## orthorhombic LiH₂AsO₄ (Pna2₁, #33)
DFT-r2SCAN results
energy above the ground-state hull: 5 meV/atom
E_coh: 4.02 eV per atom
mass density: 2.72 g/cm3

## cubic TmCu₃Ni₄O₁₂ (Im-3, #204)
PBEsol+DMFT at 600 K results
remark: 4f levels left out
relative DMFT spectral weight of the magnetic ions at the poorer gap edge (taken as 0 for no gap or a gap set by a wide band): 0.00 %

## YOF(0001) on top of HfS₂(0001)
r²SCAN+rVV10 results
work of separation: 0.33 J m-2
closest atomic contact across the interface: 3.25 Å
interface dipole: 0.39 eV

## rhombohedral MnTi₃Sn₂(PO₄)₆ (R3, #146)
r²SCAN+U results
energy above the ground-state hull: 5 meV/atom
mass density: 3.53 g/cm3
E_form (SOC): -2.610 eV per atom